First-principles data

tetragonal Ba<sub>5</sub>Sb<sub>3</sub>H in #140
functional: r²SCAN+rVV10
nearest neighbours (Ba–H): 2.63 Å
nearest neighbours (Ba–Sb): 3.39 Å

tetragonal Sc<sub>4</sub>FePt<sub>3</sub> in #123
functional: r2SCAN
nearest neighbours (Sc–Fe): 2.80 Å
nearest neighbours (Sc–Pt): 2.81 Å